Within r2SCAN meta-GGA, a neutral missing Se atom in monoclinic stannic selenite (space group P2_1/c) (Se-rich) is found to have a net magnetic moment change Δμ of 0.0 μ_B.
A neutral missing Ti atom in orthorhombic TiSn7O16 (space group Immm) (Ti-rich) was studied in r2SCAN meta-GGA, where its net magnetic moment change Δμ equals 0.0 μ_B.
Within r2SCAN+U, a neutral missing Fe atom in rhombohedral bismuth iron oxide (Fe-rich) is found to have a net magnetic moment change Δμ of 4 μ_B.
A neutral missing Mg atom in brannerite-type magnesium metavanadate (Mg-rich) was studied in r2SCAN meta-GGA, where its net magnetic moment change Δμ equals 0.0 μ_B.
Within r2SCAN meta-GGA, a neutral O vacancy in Cu2V2O7 (space group Fdd2) (site 16b at 0.1 0.09 0.7, O-rich) is found to have a net magnetic moment change Δμ of 2 μ_B.